First-principles data

| Compound | Symmetry | Theory | Cell volume [Å³] | Number of formula units Z |
|---|---|---|---|---|
| RuPuB2 | Pnma, orthorhombic | r2SCAN | 199.8 | 4 |